HfZrSr2O6 (Fm-3m); PBEsol; conventional cell volume (40 atoms): 557.4 Å³
Sn7GeO16 (Immm); HSE06; conventional cell volume: 560.2 Å³; number of formula units Z: 2
WScMgCaO6 (Cm); PBEsol; conventional cell volume (20 atoms): 229.3 Å³
PtCo2Fe3 (P-3m1); PBEsol; conventional cell volume: 72.01 Å³; number of formula units Z: 1
Sn5O6 (P2_1/c); r2SCAN+rVV10; conventional cell volume (Z = 2): 378.4 Å³
C5FeSe5 (C2/c); rVV10; conventional cell volume: 1069 Å³; number of formula units Z: 4
L12 Pd3Ti; MACE-MPA-0 (machine-learned potential); conventional cell volume (Z = 1): 60.50 Å³; volume per atom: 15.13 Å³
Li2In2SiS6 (Cc); MACE-MPA-0+D3(BJ) (machine-learned potential); conventional cell volume (44 atoms): 938.8 Å³
Zr2WHfC4 (Pmmm); optPBE-vdW; conventional cell volume (Z = 1): 98.03 Å³; volume per atom: 12.25 Å³
half-Heusler MgLiP; r²SCAN; conventional cell volume (Z = 4): 216.1 Å³; volume per atom: 18.01 Å³
B2 RuZr (Pm-3m); LDA; conventional cell volume: 33.12 Å³; number of atoms in the cell: 2
TiZr3O8 (Pmmm); r²SCAN; conventional cell volume (12 atoms): 126.9 Å³
Sr7Sn23Sb2O32 (P1); HSE06; conventional cell volume (64 atoms): 1217 Å³; volume per atom: 19.02 Å³
MnTaF8 (Cmmm); r2SCAN+U+rVV10; conventional cell volume: 245.0 Å³; number of formula units Z: 2
NiCo4Fe5 (P4/mmm); PBE; conventional cell volume: 115.1 Å³; number of formula units Z: 1
TlAlO2 (Ima2); PBEsol; conventional cell volume (Z = 4): 236.1 Å³
Ga4InAlP4Sb2 (C2); vdW-DF3-opt1; conventional cell volume (Z = 2): 571.8 Å³
CaRh4Sb2 (P42/mnm); r²SCAN; conventional cell volume (Z = 2): 258.0 Å³
fluorite-type LaH2; PBEsol+SOC; conventional cell volume (12 atoms): 174.7 Å³
VScAsSe2 (R3m); r2SCAN+rVV10; conventional cell volume (hexagonal axes, Z = 3): 315.9 Å³
Y4GeS3 (R-3m); r²SCAN; conventional cell volume (hexagonal axes, 24 atoms): 537.1 Å³; volume per atom: 22.38 Å³
Al4CuRh (I422); PBE; conventional cell volume (Z = 2): 184.5 Å³
PbMgSeS (I4_1md); r²SCAN; conventional cell volume: 384.8 Å³; number of atoms in the cell: 16
AlPt (P4/nmm); OFR2; conventional cell volume (Z = 2): 58.69 Å³
Hg3S2Te (Cc); Stillinger-Weber (force field); conventional cell volume: 663.9 Å³; number of formula units Z: 4
Hf2MgN (R3m); MACE-MPA-0 (machine-learned potential); conventional cell volume (hexagonal axes): 205.1 Å³; number of atoms in the cell: 12; volume per atom: 17.10 Å³
Na4Li11Nb5O20 (P2/c); HSE06; conventional cell volume: 796.8 Å³; number of atoms in the cell: 80
Mo3VB4 (Pm); PET-OMat-S (machine-learned potential); conventional cell volume: 80.78 Å³; number of formula units Z: 1
GaSb; LDA; conventional cell volume (8 atoms): 224.6 Å³
Al3PSb2 (P3m1); HSE06; conventional cell volume (Z = 2): 314.5 Å³
CdLaNaAs2 (Cmc2_1); r2SCAN+rVV10; conventional cell volume (Z = 4): 487.6 Å³
AlNiSb (F-43m); PBEsol; conventional cell volume (Z = 4): 205.8 Å³